Calculated properties

Mo2GeC in #115; DFT (PBE) (remark: doubtful); cell volume: 64.49 Å³; number of formula units Z: 1
Li2GdPt2As2 in R-3m; DFT (r2SCAN); cell volume (hexagonal axes): 381.6 Å³; number of atoms in the cell: 21
Na2HgSnS4 in #82; DFT (PBEsol); cell volume (Z = 2): 425.8 Å³
SrPbCu4O4 in #2; r2SCAN+U; cell volume: 602.8 Å³; number of formula units Z: 4
Ca4PtAuN2 in Amm2; DFT (r2SCAN); cell volume: 308.2 Å³; number of atoms in the cell: 16
Ag2Pd3O9 in #71; DFT (r2SCAN); cell volume: 1286 Å³; number of formula units Z: 8
Bi3Se4 in R-3m; DFT (LDA); cell volume (hexagonal axes, Z = 3): 576.1 Å³
Ca4Au2AsP in #10; DFT (PBEsol); cell volume: 206.8 Å³; number of formula units Z: 1
hexagonal close-packed lutecium; MACE-MPA-0 (machine-learned potential); cell volume: 58.11 Å³; number of atoms in the cell: 2
Ba2PdPt3Ga4 in #115; DFT (r2SCAN); cell volume: 210.3 Å³; number of atoms in the cell: 10
Ti4MoCo5 in P4/mmm; SevenNet-0 (machine-learned potential); cell volume (10 atoms): 131.1 Å³; volume per atom: 13.11 Å³
Y3Zn2Ga in #164; PET-MAD-S 1.6 (machine-learned potential); cell volume: 136.2 Å³; number of atoms in the cell: 6